Calculated properties

At the r2SCAN meta-GGA level, Cu3Cr8SnS16 (R3m) shows a F_vib including zero-point energy at 50 K of 45 meV atom⁻¹, a F_vib including zero-point energy at 100 K of 43 meV atom⁻¹, a F_vib including zero-point energy at 200 K of 30 meV atom⁻¹, a F_vib including zero-point energy at 298 K of 9 meV atom⁻¹, a F_vib including zero-point energy at 600 K of -98 meV atom⁻¹ and a F_vib including zero-point energy at 1000 K of -298 meV atom⁻¹.

According to r2SCAN+rVV10, AgZnInSe3 (Cm) has a F_vib including zero-point energy at 50 K of 23 meV atom⁻¹, a F_vib including zero-point energy at 100 K of 16 meV atom⁻¹, a F_vib including zero-point energy at 200 K of -11 meV atom⁻¹, a F_vib including zero-point energy at 298 K of -49 meV atom⁻¹, a F_vib including zero-point energy at 600 K of -209 meV atom⁻¹ and a F_vib including zero-point energy at 1000 K of -482 meV atom⁻¹.

At the r2SCAN meta-GGA level, Lu5Ru2O12 (C2/m) shows a F_vib including zero-point energy at 50 K of 63 meV atom⁻¹, a F_vib including zero-point energy at 100 K of 62 meV atom⁻¹, a F_vib including zero-point energy at 200 K of 52 meV atom⁻¹, a F_vib including zero-point energy at 298 K of 35 meV atom⁻¹, a F_vib including zero-point energy at 600 K of -55 meV atom⁻¹ and a F_vib including zero-point energy at 1000 K of -229 meV atom⁻¹.

According to r2SCAN+U, CuNiInF6 (P-31c) has a F_vib including zero-point energy at 50 K of 45 meV atom⁻¹, a F_vib including zero-point energy at 100 K of 42 meV atom⁻¹, a F_vib including zero-point energy at 200 K of 27 meV atom⁻¹, a F_vib including zero-point energy at 298 K of 3 meV atom⁻¹, a F_vib including zero-point energy at 600 K of -111 meV atom⁻¹ and a F_vib including zero-point energy at 1000 K of -320 meV atom⁻¹.